First-principles data

Formula; Symmetry; Case; Theory; Remark; Result
ZB InP; -; Zr_In defect; r2SCAN+rVV10 with HSE06 band edges; further charges may be stable; transition level ε(+/0) measured down from the CBM 0.05 eV
Rb2Li14Pb3O14; Immm; Rb on Li's site, site 16o at 0.23 0.34 0.13; r2SCAN with HSE06 band edges; -; "transition level ε(2+/+) measured down from the CBM 2.47 eV; transition level ε(+/0) measured from the VBM 1.08 eV; transition level ε(+/0) measured down from the CBM 2.34 eV"